| Crystal | Space group | System | Method | Remark | Result |
|---|---|---|---|---|---|
| CuLaSe₂ | P2/m | - | r2SCAN+rVV10 | - | per-axis rms displacement of La atoms from equilibrium at 298 K 0.095 Å; per-axis rms displacement of Cu atoms from equilibrium at 298 K 0.128 Å; per-axis rms displacement of Se atoms from equilibrium at 298 K 0.099 Å |
| TlRbGeI₄ | I4mm | - | r2SCAN+rVV10 | - | Rb 4p orbital occupancy per atom 6.0; Rb 4p-band center vs. VBM (occupied states) -11.21 eV; Tl 6s orbital occupancy per atom 2.0; Tl 6s-band center vs. VBM (occupied states) -5.30 eV; Tl 6p orbital occupancy per atom 0.8; Ge 4s orbital occupancy per atom 1.9 |
| C4H7N2O3PZn | P212121 | - | r2SCAN+rVV10 | - | bandgap pressure coefficient α_P -26.0 meV/GPa; calculated band gap volume deformation potential 0.50 eV; calculated hydrostatic deformation potential of the lowest direct gap (dE/d ln V) 0.47 eV; B 19.1 GPa |
| dysprosium sesquioxide | Ia3̄ | Moᵢ | DD-RSH-CAM | further charges may be stable; 4f levels left out | (3+/2+) triple donor level above the valence band 4.08 eV; (3+/2+) triple donor level below the conduction band 2.83 eV; (2+/+) double donor level above the valence band 4.33 eV; (2+/+) double donor level below the conduction band 2.58 eV; (+/0) donor level above the valence band 5.40 eV; (+/0) donor level below the conduction band 1.51 eV |
| CrW₅ | Cmmm | - | DFT (r2SCAN) | - | average Bader charge of W -0.07 e; average Bader charge of Cr 0.35 e |
| Cs₃PuO₄(OH)₂·3H₂O | C2/c | - | hybrid DFT (HSE06) | - | calculated direct band gap 3.83 eV |
| CoIrMnGe | F4̄3m | at a pressure of 3 GPa | hybrid DFT (HSE06) | - | lowest ω_opt(Γ) (< 0 if imaginary) 180.2 cm⁻¹ |
| Sc₂CSe | R3̄m | - | DFT (r2SCAN) | - | optical absorption per unit volume of a small spherical particle in water between 400 and 700 nm 12 μm²/μm³; optical absorption per unit volume of a small spherical particle in water between 700 and 1350 nm 2.3 μm²/μm³ |
| Ir₆RuV₃ | P2₁/m | - | DFT (r2SCAN) | - | V 3d orbital occupancy per atom 3.9; occupied V 3d band center relative to the Fermi level -2.28 eV; Ru 4d orbital occupancy per atom 7.2; occupied Ru 4d band center relative to the Fermi level -3.35 eV; Ir 5d orbital occupancy per atom 7.9; occupied Ir 5d band center relative to the Fermi level -3.76 eV |
| NiPdAs | Pnma | - | DFT (r2SCAN) | - | As 4p orbital occupancy per atom 3.6; occupied As 4p band center relative to the Fermi level -4.65 eV |
| CdKClF₂ | P4/mmm | - | r2SCAN shifted to the HSE06 gap | - | n_∞ 1.58; electronic dielectric constant 2.48; real refractive index (589 nm) 1.59; long-wavelength refractive-index anisotropy 0.065; birefringence at 589 nm 0.071; ν_d 50 |
| Ga₃Ta | I4/mmm | - | DFT (r2SCAN) | - | density of electronic states at ε_F 0.16 per eV per atom |
| BaV4O9 | P2/c | - | r2SCAN+U | - | vibrational Helmholtz energy A_vib at 50 K 71 meV per atom; vibrational Helmholtz energy A_vib at 100 K 70 meV per atom; vibrational Helmholtz energy A_vib at 200 K 61 meV per atom; vibrational Helmholtz energy A_vib at 298 K 46 meV per atom; vibrational Helmholtz energy A_vib at 600 K -37 meV per atom; vibrational Helmholtz energy A_vib at 1000 K -202 meV per atom |
| Sc2Au4ZnAl | R-3m | - | DFT (r2SCAN) | - | optical absorption per unit volume of a small spherical particle in water between 400 and 700 nm 26 μm²/μm³; optical absorption per unit volume of a small spherical particle in water between 700 and 1350 nm 3.4 μm²/μm³ |
| ScMn2GeC | Cmcm | - | DFT (r2SCAN) | - | G-modulus 60.1 GPa; modulus of elasticity 152 GPa; ν 0.26; ρ_calc 5.77 g/cm^3; B 103 GPa; elastic anisotropy (universal index) 0.99 |
| NpLa₂Rb₃Se₆ | C2/m | - | r2SCAN+rVV10 | - | average volume per atom 33.1 Å³ per atom |